Simulation summary

Task: estimate the r²SCAN result for Cu1 Fe6 Pd12 [R$\bar{3}$].
Answer: field gradient Vzz (Fe) -1.28 ×10²¹ V/m², field gradient's asymmetry (Fe) 0.36, field gradient Vzz (Cu) 0.34 ×10²¹ V/m², field gradient's asymmetry (Cu) 0.00, quadrupole coupling size (Cu) 1.82 MHz and highest NQR line (Cu) 0.909 MHz

Task: estimate the r²SCAN result for Mo1 V5 W4 [P4/mmm].
Answer: field gradient Vzz (Mo) -1.20 ×10²¹ V/m², field gradient's asymmetry (Mo) 0.00, quadrupole coupling size (Mo) 0.636 MHz and highest NQR line (Mo) 0.191 MHz

Task: estimate the r²SCAN+U result for Y2CuGe2O8 [Cm].
Answer: field gradient Vzz (Cu) -14.1 ×10²¹ V/m², field gradient's asymmetry (Cu) 0.24, quadrupole coupling size (Cu) 75.2 MHz and highest NQR line (Cu) 37.9 MHz

Task: estimate the r²SCAN result for Fe1 Ge2 Sr1 [P2$_1$/m].
Answer: field gradient Vzz (Sr) 1.41 ×10²¹ V/m², field gradient's asymmetry (Sr) 0.83, quadrupole coupling size (Sr) 10.4 MHz, highest NQR line (Sr) 1.63 MHz, field gradient Vzz (Fe) -5.45 ×10²¹ V/m² and field gradient's asymmetry (Fe) 0.10